| formula | symmetry | functional | remark | result |
|---|---|---|---|---|
| Ti4TaGe3 | P-31m | r²SCAN | - | net moment per formula unit 0.00 μB |
| KSc2Cu3P4 | P3m1 | r2SCAN+rVV10 | - | magnetic moment 0.00 μB per formula unit |
| CrBO4 | I-4 | WC | another spin order may be lower | net magnetic moment 1.00 μB per formula unit |
| Co10GeB3 | Fm-3m | r²SCAN | - | magnetic moment per formula unit 11.8 μB |
| rock-salt cobalt(II) oxide | Fm-3m | LAK | not the ground state | net magnetisation 3.0 μB per formula unit |
| OsO2 | P42/mnm | GGA-PBE | - | total spin moment per formula unit 0.00 μB |
| CsAgCoF4 | P21/c | r²SCAN | another spin order may be lower | total spin moment 3.00 μB/formula unit |
| Fe2Co2Ni | C2/m | GGA-PBE | another spin order may be lower | total spin moment per formula unit 9.13 μB |
| TiTaCo3Ni | R3m | r²SCAN | doubtful; another spin order may be lower | net moment 2.89 μB/formula unit |
| SmAgIn2 | P4/mbm | r²SCAN | 4f moments left out | net moment per formula unit 0.00 μB |
| Al2NbVTe6 | P-1 | r2SCAN+rVV10 | the magnetic order is undecided | magnetic moment 0.05 μB per formula unit |
| CuSnF6 | P-1 | HSEsol | other calculations of this phase find no net moment | total spin moment per formula unit 1.00 μB |
| NaLiAlSb | F-43m | HSE | - | total spin moment 0.00 μB per formula unit |
| CsFe3Te3 | P-3 | r2SCAN+rVV10 | - | net moment 0.00 μB/formula unit |
| ThRh5As2 | Immm | r²SCAN | - | total magnetic moment 0.00 μB/formula unit |
| YCrNi4 | F-43m | r2SCAN+rVV10 | another spin order may be lower | magnetic moment 5.81 μB per formula unit |
| Li3IrH6 | Im-3m | r²SCAN | - | total spin moment per formula unit 0.00 μB |
| CoAg3 | Pm-3m | GGA-PBE | not the ground state | total magnetic moment 1.70 μB per formula unit |
| SrIrGa3 | Cmcm | r²SCAN | - | net magnetisation 0.00 μB per formula unit |
| SrCaVO4 | I4mm | GGA-PBEsol | other calculations of this phase find no net moment | magnetic moment 0.84 μB/formula unit |
| IrAsO5 | P212121 | r2SCAN+rVV10 | - | total magnetic moment 0.00 μB/formula unit |
| barium aluminum niobate (Ba2AlNbO6) | Fm-3m | r²SCAN | - | total magnetic moment 0.00 μB/formula unit |
| MnCu2 | Pbcm | r²SCAN | - | magnetic moment 0.00 μB/formula unit |
| PtCuBe2 | P4/mmm | GGA-PBEsol | - | magnetic moment per formula unit 0.00 μB |
| CrMnSb2O8 | Cmmm | HSE | not the ground state | magnetic moment 7.00 μB/formula unit |
| Hf2V3MnH2 | C2/m | r²SCAN | - | net magnetisation 0.05 μB per formula unit |
| PrNiON | Pmmm | vdW-DF2 | another spin order may be lower | magnetic moment per formula unit 1.53 μB |
| ReWS3Se | P3m1 | PBE+D3(BJ) | another spin order may be lower | total magnetic moment 0.55 μB per formula unit |
| CrZr2N3 | I4/mmm | GGA-PBEsol | another spin order may be lower | net magnetic moment 2.68 μB/formula unit |
| ScAlCO | R-3m | r2SCAN+rVV10 | - | magnetic moment 0.00 μB/formula unit |
| CuGa4As3Te2 | I-4m2 | r2SCAN+rVV10 | - | magnetic moment 0.00 μB/formula unit |
| Co3RuPd4Si4 | I-42m | r2SCAN+rVV10 | another spin order may be lower | magnetic moment per formula unit 3.64 μB |